First-principles data

ScCr6Ge6 (Amm2, No. 38) by DFT-r2SCAN => 4p orbital population per Ge atom (occupied states) 2.9, Ge 4p-band center vs. E_F (occupied states) -3.56 eV
Cs2NaLuAs2 (Ibam, No. 72) by r2SCAN+rVV10 => electric field gradient (EFG) V_zz at cesium nuclei -2.28 ×10²¹ V/m², Cs-site field-gradient asymmetry parameter 0.39, size of the Cs NMR quadrupolar coupling C_Q 0.189 MHz, highest zero-field quadrupole resonance frequency of the Cs nuclei 0.040 MHz, electric field gradient (EFG) V_zz at sodium nuclei 0.91 ×10²¹ V/m², Na-site field-gradient asymmetry parameter 0.93
MnGa4 (Im-3m), at 8 GPa by MACE-MPA-0 (machine-learned potential) => ω_max(Γ) of the simulation cell 308.1 1/cm
Na6Co(SO4)4·4H2O (P-1, No. 2) by r2SCAN+U shifted to the HSE06 gap => long-wavelength refractive index 1.53, ε_∞ 2.36, refractive index n (λ = 589 nm) 1.54, long-wavelength refractive-index anisotropy 0.026, optical anisotropy Δn (589 nm) 0.027, Abbe number (ν_d) 79